DFT results

formula & symmetry & method & remark & E$_{mix}$ (ref. CaGe$_2$O$_5$ and BaGe$_2$O$_5$, both P$\bar{1}$) [meV per atom] \\
\hline
BaCaGe4O10 & P1 & r²SCAN+D3(BJ) & doubtful: it includes the strain energy of another functional's geometry & 13.14 \\